- CsCl-type AuMg: PBE cell volume 36.03 Å³, number of atoms in the cell 2
- Hg2AsF6 [P321]: r2SCAN+rVV10 unit cell volume 338.6 Å³, number of formula units Z 2, volume per atom 18.81 Å³
- Li2HgGeTe2S2 [C2]: PET-OMAD-S+D3(BJ) (machine-learned potential) volume of the unit cell (Z = 2) 386.3 Å³
- SrCaSc2P2O2 [Pm]: WC unit cell volume 177.1 Å³, number of formula units Z 1
- IrCo5 [P-62m]: r²SCAN unit cell volume 68.50 Å³, number of atoms in the cell 6
- Ag3Cu2Al3 [R3m]: PET-MAD-S 1.6 (machine-learned potential) unit-cell volume (hexagonal axes, Z = 3) 368.8 Å³
- ReAg [Pm-3m]: PBE cell volume 31.73 Å³, number of atoms in the cell 2
- IrGe [P213]: TM (remark: doubtful: the cell isn't fully relaxed) cell volume (8 atoms) 114.7 Å³
- Na4Zr2Se3S3 [Cm]: r²SCAN cell volume 567.3 Å³, number of formula units Z 2
- ZrTaS2Te2 [P3m1]: vdW-DF2 volume of the unit cell (6 atoms) 169.0 Å³, volume per atom 28.16 Å³
- SrCa6O(PO4)4 [R-3m]: r²SCAN unit cell volume (hexagonal axes) 1073 Å³, number of formula units Z 3, volume per atom 12.77 Å³
- Ni2GeSi [P21]: SevenNet-0 (machine-learned potential) conventional cell volume (8 atoms) 97.03 Å³
- AuCuBr6 [R-3]: GAM unit cell volume (hexagonal axes, 24 atoms) 722.8 Å³
- TlScCdF6 [P312]: PET-MAD-S 1.6 (machine-learned potential) cell volume (9 atoms) 169.2 Å³
- Rb2AuF [R-3m]: PBEsol conventional cell volume (hexagonal axes, Z = 3) 351.8 Å³
- Sc2InGaO6 [P-6m2]: r²SCAN unit cell volume 119.9 Å³, number of atoms in the cell 10
- In3GaSe4 [I-42m]: CHGNet 0.3.0 (machine-learned potential) unit cell volume 448.6 Å³, number of formula units Z 2
- BaGaSbF [P4/nmm]: PET-MAD-S 1.6 (machine-learned potential) unit cell volume 198.7 Å³, number of atoms in the cell 8
- ZnSbO2I [P21/m]: HSE06 (remark: doubtful: it relaxed to a cell whose proportions differ from the given one's by over 8%) unit cell volume (Z = 2) 225.7 Å³
- MoIr [R-3m]: MS0 cell volume (hexagonal axes) 87.23 Å³, number of atoms in the cell 6
- wurtzite GaN [P63mc]: PET-OMat-S (machine-learned potential) unit cell volume (Z = 2) 47.02 Å³
- TiAuAl [Cmcm]: r2SCAN+SOC cell volume (Z = 4) 193.6 Å³
- V2MnRh9 [P4/mmm]: r²SCAN cell volume V (12 atoms) 162.6 Å³
- ScSbTi4O11 [Cm]: r²SCAN unit cell volume 407.7 Å³, number of atoms in the cell 34